Crystal  Space group  System  Method  Remark  Result
Zr3Au4Sn4  I-42m, #121  -  r2SCAN meta-GGA  -  bulk elastic modulus 102 GPa
RbNaNi2Cl8  R-3  -  r2SCAN+U+rVV10  -  magnitude of e²qQ/h at the Na site 0.211 MHz; highest pure quadrupole resonance frequency of sodium 0.105 MHz; electric field gradient Vzz at Ni 0.133 ×10²¹ V/m²; asymmetry parameter of the electric field gradient at Ni 0.61; magnitude of e²qQ/h at the Ni site 0.521 MHz; highest pure quadrupole resonance frequency of nickel 0.276 MHz
Mn2Co3Pd7  P-3m1, #164  -  r2SCAN meta-GGA  -  bulk elastic modulus 154 GPa
TaNbNi  Ima2, #46  -  r2SCAN meta-GGA  -  shear modulus G 81.3 GPa; Young's modulus 217 GPa; lateral contraction ratio ν 0.33; mass per unit volume 11.9 g/cm³; bulk modulus 217 GPa; universal anisotropy index A^U 0.22
P63/mmc NiSb(10-11) on Pm-3m Ti3AlC(100)  -  -  r2SCAN+rVV10  -  ideal work of separation 3.38 J/m2; shortest interatomic distance across the interface 2.35 Å; work function of NiSb minus that of Ti3AlC 0.60 eV
Ba2InSbS5  Cmc2_1, #36  electrons as charge carriers  r2SCAN with spin–orbit coupling  -  Seebeck coefficient at 900 K and a carrier concentration of 1e+18 cm⁻³ -679 μV K⁻¹; Seebeck coefficient at 900 K and a carrier concentration of 1e+19 cm⁻³ -481 μV K⁻¹; Seebeck coefficient at 900 K and a carrier concentration of 1e+20 cm⁻³ -284 μV K⁻¹; Seebeck coefficient at 900 K and a carrier concentration of 1e+21 cm⁻³ -96 μV K⁻¹
AgIn2SbTe2  I-4m2, #119  p-type carriers  r2SCAN with spin–orbit coupling  The undoped crystal's own electrons and holes change the coefficient by 10 μV/K or more up to 10¹⁹ per cm³ at 300 K, up to 10¹⁹ at 600 K and up to 10²⁰ at 900 K, and the second set's often at heavier doping and lower temperature too. Those values, of which some even have their sign reversed, hang on the gap, and on giving electrons and holes the same relaxation time. r2SCAN usually makes a gap too narrow. HSE06 gives these bands a gap of 0.28 eV  (S²σ/τ)_max at T = 600 K 15 ×10¹⁰ W/(m K² s); (S²σ/τ)_max at T = 900 K 29 ×10¹⁰ W/(m K² s)
ordered Mg0.2Zn0.8Te  I-4, #82  gap: own, wavelength: 1550, thickness: 500  r2SCAN meta-GGA  -  calculated optical absorption edge minus bandgap 0.04 eV; calculated Kane energy EP of the lowest direct interband transition 14.35 eV; refractive index at 1550 nm 2.68; Δn(1550 nm) 0.001